Experimentally, AuIn (phase not stated) has a formation enthalpy of -10.8 kcal/mol (298.15 K).
Q: What does DFT-r2SCAN give for AuIn [Pnma]?
A: The energy above hull is 16 meV/atom, the cohesive energy is 3.18 eV/atom, the states at Fermi level is 0.28 per eV per atom, the unenhanced Sommerfeld coefficient is 1.32 mJ/(mol K²), the density is 12.18 g/cm³ and the formation energy with spin-orbit coupling is -0.271 eV/atom.

Task: estimate the DFT-r2SCAN result for Sr3RhZn [Pmmn].
Answer: energy above hull 80 meV/atom, cohesive energy 2.68 eV/atom, states at Fermi level 0.60 per eV per atom, unenhanced Sommerfeld coefficient 7.05 mJ/(mol K²) and density 4.34 g/cm³